Task: estimate the PBEsol+U result for CsTmCoS₃ [Cmcm].
Answer: highest Γ-point phonon frequency without LO–TO splitting 334 cm^-1, ν (strongest IR line) 196 cm^-1, fraction of the total IR intensity in the strongest line 27 %, integrated intensity of the strongest infrared band 481 km/mol per formula unit and volume-normalized sum of all IR mode intensities 11.60 km/mol per Å³